GGA-PBEsol run on Co3WMo2V3Ti3 (space group #44) finished: unit cell volume = 318.3 Å³, number of formula units Z = 2
r2SCAN meta-GGA run on PrSbTe (space group #129) finished: unit cell volume = 184.1 Å³, number of formula units Z = 2